When RbMoTeO$_6$ in P$\bar{3}$1m is calculated with DFT-PBEsol, the magnetic moment is 0.34 μB per formula unit. When ScTi$_3$V$_4$W$_4$B$_8$C$_4$ in Pmm2 is calculated with DFT-r2SCAN, the magnetic moment per formula unit is 0.00 μB.